monoclinic La6As5Te (C2/m, monoclinic) by r2SCAN+rVV10 → states at the Fermi level per eV per atom of its element (La 5d) 0.32, states at the Fermi level per eV per atom of its element (La 4f) 0.039, states at the Fermi level per eV per atom of its element (As 4s) 0.001, states at the Fermi level per eV per atom of its element (As 4p) 0.052, states at the Fermi level per eV per atom of its element (Te 5s) 0.001, states at the Fermi level per eV per atom of its element (Te 5p) 0.039
triclinic C14H13Ag2NO5P2 (P-1, triclinic) by r2SCAN+rVV10 shifted to the HSE06 gap → refractive index at 589 nm (at 35° from c) 1.71, refractive index at 589 nm (at 25° from b) 1.78, refractive index at 589 nm (at 41° from a) 1.83
Y2FeIr3 (P63/mmc) by DFT (r2SCAN) → largest atomic moment 3.10 μB, magnetisation 0.00 T, size of the spin polarisation at Fermi level 0.00 %, lead of parallel spins over the best other order -56.1 meV per magnetic atom
orthorhombic LiSrTa2O6F (Imma, orthorhombic) by DFT (r2SCAN) → quadrupole coupling size (Sr) 23.2 MHz, highest NQR line (Sr) 3.58 MHz, field gradient Vzz (F) 1.93 ×10²¹ V/m², field gradient's asymmetry (F) 0.63
orthorhombic Hf5Ir2Cu3AlSn4 (Cmc21, orthorhombic), neutral Cu monovacancy (VCu) by DFT (r2SCAN) → change of the net moment by a vacancy 0.00 μB
melt-quenched amorphous titanium niobium tantalum oxide (Nb/(Ti+Nb+Ta) = 0.32, Ta/(Ti+Nb+Ta) = 0.22) by r2SCAN+rVV10 (remark: a learned potential made the glass; this method failed its lab check; its conductivities tend to be low) → Allen-Feldman thermal conductivity at 300 K 0.864 W/(m K), thermal diffusivity at 300 K 0.371 mm²/s
AuSi (Pnma), (101) surface by r2SCAN+rVV10 → surface energy 0.99 J/m²
tetragonal Rb3Ca2Br2Cl5 (I4/mmm, tetragonal) by r2SCAN+rVV10 → mean electron mass 0.43 electron masses
monoclinic Ta5Rh (C2/m, monoclinic) by DFT (r2SCAN) → bulk modulus 223 GPa
mu-Nb7Co6 by DFT (r2SCAN) → rms displacement at 298 K (Nb, c) 0.068 Å, rms displacement at 298 K (Nb, perpendicular to c) 0.069 Å, rms displacement at 298 K (Co, c) 0.074 Å, rms displacement at 298 K (Co, perpendicular to c) 0.066 Å
alpha-germanium selenide, CB electrons by HSE06 with spin–orbit coupling → highest power factor over relaxation time (300 K) 28 ×10¹⁰ W/(m K² s), highest power factor over relaxation time (600 K) 67 ×10¹⁰ W/(m K² s), highest power factor over relaxation time (900 K) 110 ×10¹⁰ W/(m K² s)
tetragonal Fr2RbPdF6 (I4/mmm, tetragonal) by DFT (r2SCAN) → energy above hull 0.0 meV/atom, density 6.00 g/cm³, formation energy with spin-orbit coupling -2.448 eV/atom
SrCa6Mg5 (Cmmm) by DFT (r2SCAN) → field gradient Vzz (Sr) -0.69 ×10²¹ V/m², field gradient's asymmetry (Sr) 0.52, quadrupole coupling size (Sr) 5.11 MHz, highest NQR line (Sr) 0.833 MHz
chalcopyrite ZnSnN2 (I-42d) by DFT (r2SCAN) → shear modulus 68.5 GPa, Young's modulus 178 GPa, Poisson ratio 0.30, density 6.53 g/cm³, hydrostatic bulk modulus 151 GPa, universal anisotropy index 1.4
rhombohedral ScPuO4 (R-3m, rhombohedral) by r2SCAN+U → computed least direct gap 1.71 eV, computed band gap with spin-orbit coupling 1.26 eV
trigonal BiMgF6 (P-31c, trigonal) by DFT (r2SCAN) → field gradient Vzz (Bi) -5.13 ×10²¹ V/m², field gradient's asymmetry (Bi) 0.00, quadrupole coupling size (Bi) 52.3 MHz, highest NQR line (Bi) 8.72 MHz, field gradient Vzz (Mg) -0.36 ×10²¹ V/m², field gradient's asymmetry (Mg) 0.00
Ba3NpZr2O9 (P-3m1) by r2SCAN shifted to the HSE06 gap → refractive index at 589 nm (across c) 2.06, refractive index at 589 nm (along c) 2.07
monoclinic Y6GeAs2Se3 (C2/m, monoclinic) by DFT (r2SCAN) → elastic constant (C44) 77.7 GPa, elastic constant (C55) 45.2 GPa, elastic constant (C66) 41.9 GPa, elastic constant (C15) 17.3 GPa, elastic constant (C25) -8.3 GPa, elastic constant (C35) -5.6 GPa
triclinic C16H10O10Zn2 (P-1, triclinic) by r2SCAN+rVV10 → bulk modulus 27 GPa
rhombohedral SrLaAsSe (R3m, rhombohedral), Se on the As site (SeAs), defect formation energy minimized over growth conditions by r2SCAN+rVV10 with HSE06 band edges → formation energy with Fermi level at valence band top (charge +1) -1.12 eV, formation energy with Fermi level at valence band top (charge 0) 0.23 eV
triclinic copper monofluorophosphate (CuPO3F) (P-1, triclinic) by DFT (r2SCAN) → elastic constant (C11) 189 GPa, elastic constant (C12) 27.8 GPa, elastic constant (C13) 23.5 GPa, elastic constant (C22) 54.3 GPa, elastic constant (C23) 16.3 GPa, elastic constant (C33) 32.2 GPa
monoclinic Mg2MnSc3S8 (C2/m, monoclinic) by hybrid DFT (HSE06) → computed least direct gap 1.05 eV
tetragonal Ca5AgGa2 (I4/mcm, tetragonal) by DFT (r2SCAN) → field gradient Vzz (Ag) -1.09 ×10²¹ V/m², field gradient's asymmetry (Ag) 0.00, field gradient Vzz (Ga) 3.82 ×10²¹ V/m², field gradient's asymmetry (Ga) 0.75, quadrupole coupling size (Ga) 15.8 MHz, highest NQR line (Ga) 8.61 MHz
(110) cubic NbMn2 surface (Fd-3m, cubic) by r2SCAN+rVV10 → work function 4.07 eV